DFT results

LaGaWO6 (P2_1/c, #14) / r²SCAN / formation energy: -2.7 eV per atom
CeRuAsO (P4/nmm, #129) / PBEsol / formation energy: -1.9 eV per atom
Ti2MnCo3 (P-3m1, #164) / r²SCAN / formation energy: -0.4 eV per atom
BaZr4S8 (R-3m, #166) / r2SCAN+rVV10 / formation energy: -2.0 eV per atom
K4InBr2Cl3 (C2/m, #12) / PBEsol / formation energy: -1.7 eV per atom
RbC8 (Fddd, #70) / r2SCAN0 / formation energy: 0.0 eV per atom; vs measured: formation enthalpy -47.8 kJ/mol
Ti3VO6 (Pc, #7) / r²SCAN / formation energy: -3.1 eV per atom
Ni6Al5Ge (Cmmm, #65) / PET-OMat-S (machine-learned potential) / formation energy: -0.6 eV per atom
BePo (F-43m, #216) / HSE06+D3 / formation energy: -0.1 eV per atom
LaMgRh2Ga2 (P-3m1, #164) / r²SCAN / formation energy: -0.8 eV per atom
GaV3O9 (C2/m, #12) / r2SCAN+U / formation energy: -2.2 eV per atom
ErVGe (P4/nmm) / r²SCAN / formation energy: -0.7 eV per atom
MnRhTe (F-43m, #216) / WC / formation energy: -0.2 eV per atom
Sn2GeN (P6_3/mmc, #194) / PBEsol / formation energy: 0.3 eV per atom
NaOsO3 (Pnma) / LAK / formation energy: -1.6 eV per atom
MgZnHg2S4 (Cm, #8) / SevenNet-l3i5 (machine-learned potential) / formation energy: -0.6 eV per atom